Computed values

According to r2SCAN+U+rVV10, orthorhombic Cl8CuMn2Pb (space group Cmmm, orthorhombic) has a distance to the next valence band of its spin of 0.00 eV.